Calculated properties

CsHgNiCl6 (C2); r2SCAN+U+rVV10; hole effective mass along [100] 7.3 m0; hole effective mass along [010] 16 m0
C14H9Cu2N5S2 (P21); r2SCAN+rVV10; mh* (2° from a) 0.93 m0; effective mass of holes at 2° to the ab-plane normal 10 m0; hole effective mass along [010] 13 m0
TlAs3O8 (P-3); r2SCAN; valence-band hole effective mass within the ab plane 3.6 m0; hole effective mass along c 3.5 m0
GaPSe2S2 (P1); r2SCAN+rVV10; hole mass 24° off [011] 0.55 m0; hole mass 9° off [1−11] 0.80 m0; hole mass 24° off [111] 2.0 m0